Simulation summary

* Ca<sub>2</sub>YInO (P4/mmm): r2SCAN meta-GGA colour CIELAB (L*) 73, colour CIELAB (a*) 0.00, colour CIELAB (b*) -1, colour CIELAB (C*) 1
* La<sub>2</sub>ZrIrP<sub>2</sub>O<sub>2</sub> (P-4m2): r2SCAN meta-GGA colour CIELAB (L*) 59, colour CIELAB (a*) 0.00, colour CIELAB (b*) -10, colour CIELAB (C*) 10
* Ca<sub>2</sub>Rh<sub>2</sub>In (Immm): r2SCAN meta-GGA colour CIELAB (L*) 76, colour CIELAB (a*) 0.00, colour CIELAB (b*) 0.00, colour CIELAB (C*) 0.00
* Fe<sub>3</sub>Co<sub>4</sub> (R-3m): r2SCAN meta-GGA colour CIELAB (L*) 79, colour CIELAB (a*) 3, colour CIELAB (b*) 0.00, colour CIELAB (C*) 3